| formula | space group | theory | mean altermagnetic spin-splitting energy calculated with the HSE06 hybrid functional [eV] |
|---|---|---|---|
| tetragonal Cr3O4 (chromium(II,III) oxide) | I41/amd, tetragonal | HSE06 | 0.030 |
| PdVF5 | P42/mnm | HSE06 | 0.030 |
| orthorhombic SrFeN | Cmcm, orthorhombic | HSE06 | 0.035 |
| CaMnO2 | I-42d | HSE06 | 0.009 |
| Bi4MnFe3O12 | Cc | HSE06 | 0.024 |